Within r2SCAN+U, MoTcF7 in C2 is found to have a conventional cell volume (36 atoms) of 487.1 Å³.